Simulation summary

compound	space group	system	theory	remark	result
strontium lanthanum manganese oxide SrLa2Mn2O7	I4mm, No. 107	-	r2SCAN+U	-	volume scaling exponent of the magnetic moment 0.20; bulk modulus (K) 155 GPa
Rb2Mg2SeS2	C2/m	-	r2SCAN+rVV10	-	Rb 4p orbital occupancy per atom 6.0; Rb 4p-band center vs. VBM (occupied states) -11.11 eV; Se 4p orbital occupancy per atom 5.5; Se 4p-band center vs. VBM (occupied states) -1.40 eV; S 3p orbital occupancy per atom 5.4; S 3p-band center vs. VBM (occupied states) -2.44 eV
intermetallic SrMg2Pd	Cmcm, No. 63	-	r2SCAN	-	crystal density 3.973 g/cm3; mean nearest-neighbor separation 2.870 Å
KIn(SO4)2	C2/m, No. 12	-	r2SCAN shifted to the HSE06 gap	-	long-wavelength refractive index 1.57; high-frequency dielectric constant ε∞ 2.48; optical constant n at 589 nm 1.59; Δn (long-wavelength limit) 0.027; birefringence at a wavelength of 589 nm 0.029; V-number 72
Sr2MgMoO6	I4/m	electrons	HSE06 with spin–orbit coupling	-	thermopower at room temperature for a doping level of 1e+18 cm⁻³ -628 uV/K; thermopower at room temperature for a doping level of 1e+19 cm⁻³ -431 uV/K; thermopower at room temperature for a doping level of 1e+20 cm⁻³ -241 uV/K; thermopower at room temperature for a doping level of 1e+21 cm⁻³ -97 uV/K
4H SiC (11-20) covered by TiAl3 (112)	-	-	r2SCAN+rVV10	this method failed a lab check: work of separation	work of separation (WoS) 3.00 J/m^2
radium neptunium oxide Ra6NpO8	Fm-3m, No. 225	-	r2SCAN+U	-	volume magnetization μ0M 0.099 T
manganese indium zirconium sulfide MnIn2Zr2S6	C2/m, No. 12	-	r2SCAN	-	magnetic moment per atom 0.00 Bohr magnetons per atom
Na2BiSbO4	C2, No. 5	-	LDA	-	electron band mass 0.34 m_0
amorphous Ge8Sb55S37	-	-	r2SCAN+rVV10	a learned potential made the glass	volumetric mass density 4.84 g/cm3
silicon disulfide (SiS2)	-	2D form, double layer, interlayer rotation 180°, S over a subsurface S site	PBEsol+D3(BJ)	-	adhesion energy between the two layers 0.505 J/m^2
intermetallic MoRuRhPt	Pmmm, No. 47	-	r2SCAN	-	optical reflectivity R at 450 nm 71 %; optical reflectivity R at 550 nm 69 %; optical reflectivity R at 633 nm 69 %; optical reflectivity R at 650 nm 69 %